According to GGA-PBEsol, GaCoMnMo [F-43m] has a volume of the unit cell (Z = 4) of 196.3 Å³.

According to PET-OMat-S+D3(BJ) (machine-learned potential), PtCs<sub>2</sub>STe [Imm2] has a conventional cell volume (10 atoms) of 330.1 Å³.

According to PBEsol+D3(BJ), antiperovskite SnCa<sub>3</sub>O [Pm-3m] has a unit cell volume (Z = 1) of 104.2 Å³.

At the SevenNet-0 (machine-learned potential) level, Heusler InFeCo<sub>2</sub> shows a cell volume of 212.5 Å³ and a number of atoms in the cell of 16.